DFT results

Task: estimate the r²SCAN+rVV10 result for Pb(001)/ζ-Fe2N-type V$_2$C(110).
Answer: work of separation 2.13 J/m^2, interfacial work of adhesion (bounded above by 2γ of the metal) 0.933 J/m^2, contact angle θ 0 ° and equilibrium interfacial distance d$_0$ 1.76 Å

Task: estimate the r²SCAN+rVV10 result for AlP(111)A (F-43m)/AlAs(111)B (F-43m), fit 4.
Answer: work of separation 2.86 J/m^2, minimum film–substrate interatomic distance 2.40 Å and interface dipole energy -0.52 eV

Task: estimate the r²SCAN+rVV10 result for Sb$_2$Te$_3$(0001) (R-3m)/CdS(111)A (F-43m).
Answer: work of separation 0.37 J/m^2, shortest distance across the interface 3.18 Å and interface dipole potential -0.45 eV

Q: What does r²SCAN+rVV10 give for RuB$_2$(110) (Pmmn)/MoO$_3$(100) (Pnma) (remark: this method failed a lab check: work of separation)?
A: The work of separation is 1.61 J/m^2.

Q: What does r²SCAN+rVV10 give for SrTiO$_3$(110) (Pm-3m)/AgAlO$_2$(10-10) (P6$_3$/mmc)?
A: The work of separation is 0.852 J/m^2, the shortest distance across the interface is 1.97 Å and the interface dipole potential is -1.30 eV.

Q: What does r²SCAN+rVV10 give for Pt(001)/FeB-type TiSi(210) (remark: this method failed its lab check)?
A: The work of separation is 4.70 J/m^2, the interfacial work of adhesion (bounded above by 2γ of the metal) is 4.70 J/m^2 and the contact angle θ is 28 °.

Q: What does r²SCAN+rVV10 give for Bi(0001)/TiO2-terminated cubic perovskite-type SrTiO$_3$(001) (remark: this method failed a lab check: a work of adhesion's change between two substrates)?
A: The work of separation is 0.41 J/m^2, the interfacial work of adhesion (bounded above by 2γ of the metal) is 0.41 J/m^2 and the contact angle θ is 71 °.

Q: What does r²SCAN+rVV10 give for Ag(001)/TaN-terminated ε-Fe2N-type Ta$_2$N(11−21)?
A: The work of separation is 2.71 J/m^2, the interfacial work of adhesion (bounded above by 2γ of the metal) is 2.59 J/m^2, the contact angle θ is 0 ° and the equilibrium interfacial distance d$_0$ is 2.15 Å.

Task: estimate the r²SCAN+rVV10 result for Rh(001)/ZrO$_2$(−111) (baddeleyite type) (remark: this method failed a lab check: a work of adhesion's change between two substrates).
Answer: work of separation 1.65 J/m^2, interfacial work of adhesion (bounded above by 2γ of the metal) 1.65 J/m^2 and contact angle θ 118 °

Q: What does r²SCAN+rVV10 give for Cu3Au(111) on HfO2(210) (polar orthorhombic hafnia structure) (remark: this method failed a lab check: a work of adhesion's change between two substrates)?
A: The work of separation is 1.11 J/m^2, the interfacial work of adhesion (bounded above by 2γ of the metal) is 1.11 J/m^2 and the contact angle θ is 108 °.

Q: What does r²SCAN+rVV10 give for Cr(110)/Sn-terminated 211 MAX-type Ti$_2$SnC(0001)?
A: The work of separation is 3.23 J/m^2, the interfacial work of adhesion (bounded above by 2γ of the metal) is 3.23 J/m^2, the contact angle θ is 88.2 ° and the equilibrium interfacial distance d$_0$ is 2.38 Å.

Task: estimate the r²SCAN+rVV10 result for Ge(110) (Fd-3m)/CuInS$_2$(110) (I-42d).
Answer: work of separation 1.68 J/m^2, shortest distance across the interface 2.33 Å and interface dipole potential 0.00360 eV

Q: What does r²SCAN+rVV10 give for ZnS(110) (F-43m)/Cs$_2$TeCl$_6$(110) (Fm-3m)?
A: The work of separation is 0.319 J/m^2, the shortest distance across the interface is 2.53 Å and the interface dipole potential is 1.12 eV.

Q: What does r²SCAN+rVV10 give for Ru(0001)/fluorite-type CaF$_2$(110) (remark: this method failed a lab check: a work of adhesion's change between two substrates)?
A: The work of separation is 0.580 J/m^2, the interfacial work of adhesion (bounded above by 2γ of the metal) is 0.581 J/m^2 and the contact angle θ is 145 °.

Q: What does r²SCAN+rVV10 give for Ti$_2$AlN(10-10) (P6$_3$/mmc)/SnO$_2$(101) (P4$_2$/mnm), fit 3 (remark: this method failed a lab check: work of separation)?
A: The work of separation is 2.68 J/m^2.

Task: estimate the r²SCAN+rVV10 result for Hf(0001)/A-type sesquioxide-type La$_2$O$_3$(0001) (remark: this method failed a lab check: a work of adhesion's change between two substrates).
Answer: work of separation 1.74 J/m^2, interfacial work of adhesion (bounded above by 2γ of the metal) 1.74 J/m^2 and contact angle θ 101 °